| crystal | space group | method | result |
|---|---|---|---|
| Bi5Ga2O12 | C2/m | r2SCAN | unit cell volume 513.0 Å³; number of atoms in the cell 38 |
| Ta₄CN | P2₁/m | PBEsol | unit cell volume (12 atoms) 160.9 Å³ |
| ZnCuTa₂ | P4mm | r2SCAN | unit cell volume 61.28 Å³; number of formula units Z 1 |
| Ra₂PuO₁₀P₂ | C2/m | r2SCAN+U | unit cell volume (30 atoms) 493.8 Å³; volume per atom 16.46 Å³ |
| Hg₂SSe | P1 | PET-OMat-S (machine-learned potential) | unit cell volume (8 atoms) 231.2 Å³ |
| nickel | - | LDA | unit cell volume (4 atoms) 40.08 Å³ |
| GaSnAgF₆ | P312 | PBEsol | unit cell volume 135.9 Å³; number of atoms in the cell 9 |
| Ga₂GeO₅ | Pnnm | PET-OMAD-S (machine-learned potential) | unit cell volume 396.5 Å³; number of formula units Z 4; volume per atom 12.39 Å³ |
| AuSb₄ | Ccce | revPBE+D3(BJ) | unit cell volume 515.9 Å³; number of formula units Z 4 |
| NaCl-type scandium monobismuthide | - | r2SCAN | unit cell volume 217.5 Å³; number of atoms in the cell 8 |
| W₂CuYO₈ | P1̄ | r2SCAN | unit cell volume 154.8 Å³; number of atoms in the cell 12 |
| InGa2Sb3 | P3m1 | PBE | unit cell volume 193.1 Å³; number of atoms in the cell 6 |
| SnScBa₂O₆ | Fm3̄m | TM | unit cell volume 579.5 Å³; number of atoms in the cell 40 |
| Ca2PF | Pmmn | r2SCAN | unit cell volume 169.3 Å³; number of atoms in the cell 8 |
| Sc₂NbMo₂C₄H | R3̄m | PBEsol | unit cell volume (hexagonal axes) 326.4 Å³; number of formula units Z 3; volume per atom 10.88 Å³ |
| ZrTe2S | P21/m | r2SCAN+D3(BJ)-ATM | unit cell volume (Z = 2) 215.6 Å³ |
| KRhS2 | P-3m1 | PBEsol | unit cell volume (4 atoms) 78.82 Å³ |
| Zn₁₁Ba₃ | Immm | r2SCAN | unit cell volume 636.7 Å³; number of formula units Z 2; volume per atom 22.74 Å³ |
| Ac₂SiSe | I4₁/amd | r2SCAN | unit cell volume (Z = 4) 535.4 Å³ |
| PtK₂Se₂ | Immm | r2SCAN+rVV10 | unit cell volume (10 atoms) 263.9 Å³ |
| SrCuSe₂O₆ | C2/c | r2SCAN+U | unit cell volume (Z = 4) 613.6 Å³; volume per atom 15.34 Å³ |
| PtLa | Cmcm | r2SCAN | unit cell volume (Z = 4) 202.2 Å³ |
| magnesium diiodide | R3̄m | PET-MAD-S 1.6+D3(BJ) (machine-learned potential) | unit cell volume (hexagonal axes) 305.0 Å³; number of atoms in the cell 9 |
| AlScSi | Cmcm | r2SCAN | unit cell volume (12 atoms) 206.2 Å³ |
| SnPtSr | P4/nmm | r2SCAN+SOC | unit cell volume (6 atoms) 161.9 Å³ |
| Co₈SiN | P4̄2m | PBEsol | unit cell volume 112.8 Å³; number of formula units Z 1 |
| RbIO3 | R3m | r2SCAN | unit cell volume (hexagonal axes) 280.9 Å³; number of atoms in the cell 15; volume per atom 18.73 Å³ |
| In3GaP4 | R3m | GFN1-xTB (tight binding) | unit cell volume (hexagonal axes) 607.6 Å³; number of formula units Z 3 |
| LaTeO₃F | P1̄ | r2SCAN | unit cell volume (Z = 2) 234.3 Å³; volume per atom 19.52 Å³ |
| Pb₄Pt | Ccce | rev-vdW-DF2 | unit cell volume 589.9 Å³; number of atoms in the cell 20 |
| FeRhNi2 | I4/mmm | PBEsol | unit cell volume 92.62 Å³; number of formula units Z 2 |
| In₃Cd₁₅Zr₃₆N₁₉ | P6̄m2 | r2SCAN | unit cell volume 1267 Å³; number of atoms in the cell 73; volume per atom 17.35 Å³ |